First-principles data

CuSiBO₄ (space group I4̄, #82) / DFT (r2SCAN) / cell volume (Z = 2) 139.6 Å³
Re₃SnS₆Se₂ (space group Pm, #6) / optB88-vdW / conventional cell volume (Z = 1) 243.8 Å³ / volume per atom 20.31 Å³
wurtzite GaP / PET-MAD-S 1.6 (machine-learned potential) / cell volume 80.95 Å³ / number of atoms in the cell 4 / volume per atom 20.24 Å³
rock-salt SnS (space group Fm-3m) / r2SCAN+rVV10 / unit cell volume (8 atoms) 193.0 Å³
B2 LaZn / DFT (r2SCAN) / conventional cell volume (2 atoms) 52.94 Å³
NbMoS (space group P4/nmm, #129) / r2SCAN+rVV10 / conventional cell volume 98.76 Å³ / number of formula units Z 2
GeO (space group Cmc2₁, #36) / DFT (LDA) / volume of the unit cell (16 atoms) 219.6 Å³
EuMoO4Br (space group P-1) / DFT (r2SCAN) / cell volume (28 atoms) 521.1 Å³
K2NiF4-type Cs₂CdCl₄ (space group I4/mmm, #139) / vdW-DF2 / unit cell volume 509.8 Å³ / number of atoms in the cell 14 / volume per atom 36.42 Å³
Pb₂SSe (space group Amm2, #38) / rev-vdW-DF2 / unit-cell volume 219.2 Å³ / number of formula units Z 2
Pb2CdS2Se (space group Imm2) / DFT-PBEsol / unit cell volume (Z = 2) 295.7 Å³ / volume per atom 24.64 Å³
BaSbBr (space group Fmmm, #69) / DFT-PBE / conventional cell volume (24 atoms) 943.8 Å³ / volume per atom 39.33 Å³